Computed values

Sc3Pt4Si4 (Immm) was studied in r²SCAN, where its mean atomic volume equals 16.1 A^3/atom. Within PBEsol, with HSE06's band energies, chalcopyrite-type LiPN2 is found to have an acoustic-phonon resistivity share ρac/ρ for electrons (nearest 5%) of 15 %, an electron momentum relaxation time of 75 fs, an electron mobility μe along the most favorable axis, from full electron–phonon matrix elements of 310 cm²/(V s), a magnitude of the Seebeck coefficient at an electron concentration of 10¹⁸ cm⁻³ in that model of 340 μV/K, an n-type density-of-states effective mass from HSE06 bands of 0.44 m0 and a basal-plane electron mobility (tetragonal, trigonal or hexagonal crystal) of 300 cm²/(V s).